crystal, space group, system, functional, red–green coordinate a*, CIELAB b*, C*ab, "total solar absorptance of a smooth, flat surface [%]", light transmittance τv of a layer of thickness 10 nm under daylight illumination [%], width of the spectral range with hyperbolic behavior [eV]
Rb₂Ba₂O, "P6₃/mmc, hexagonal", "wavelength: 633, thickness: 10", r²SCAN, -6, 10, 12, 50, 69, 0.00